Calculated properties

WSeS (space group P-6m2)
functional: r2SCAN+rVV10 shifted to the HSE06 gap
calculated offset of the absorption onset above the band gap: 0.81 eV
direct absorption onset at α = 10 μm⁻¹: 2.30 eV
optical absorption coefficient for vertical transitions at a wavelength of 589 nm: 6.7 per μm
ideal solar cell efficiency η (thickness L = 0.5 μm, direct absorption): 13.2 %

C18H20Cu2I2N2O4S2 (space group P-1)
functional: r2SCAN+rVV10 shifted to the HSE06 gap
calculated offset of the absorption onset above the band gap: 0.10 eV
direct absorption onset at α = 10 μm⁻¹: 4.15 eV
optical absorption coefficient for vertical transitions at a wavelength of 589 nm: 0.86 per μm
ideal solar cell efficiency η (thickness L = 0.5 μm, direct absorption): 23.3 %

Ce2MgN2Se2 (space group C2/m, #12)
functional: r2SCAN shifted to the HSE06 gap
calculated offset of the absorption onset above the band gap: 0.17 eV
direct absorption onset at α = 10 μm⁻¹: 2.20 eV
optical absorption coefficient for vertical transitions at a wavelength of 589 nm: 7.2 per μm
ideal solar cell efficiency η (thickness L = 0.5 μm, direct absorption): 24.8 %

SrIn2USe4 (space group P2/m, #10)
functional: r2SCAN+rVV10 shifted to the HSE06 gap
calculated offset of the absorption onset above the band gap: 0.65 eV
direct absorption onset at α = 10 μm⁻¹: 2.17 eV
optical absorption coefficient for vertical transitions at a wavelength of 589 nm: 6.6 per μm
ideal solar cell efficiency η (thickness L = 0.5 μm, direct absorption): 15.5 %